DFT results

Formula & Space group & Functional & Result \\
\hline
hexagonal hafnium diboride & - & DFT (r2SCAN) & logarithmic average phonon frequency ω$_{log}$ in r2SCAN 39.2 meV; r2SCAN product λ⟨ω²⟩ of EPC constant and mean square phonon frequency 441 meV² \\
BeMgBN & P$\bar{3}$m1, No. 164 & DFT (r2SCAN) & logarithmic average phonon frequency ω$_{log}$ in r2SCAN 61.7 meV; defect-free London length λ$_{L}$ with the r2SCAN functional 89 nm; coherence length ξ of the defect-free superconductor calculated with the r2SCAN functional 43 nm; Fermi-surface variation of the superconducting energy gap Δ calculated with r2SCAN 163 %; r2SCAN product λ⟨ω²⟩ of EPC constant and mean square phonon frequency 2900 meV² \\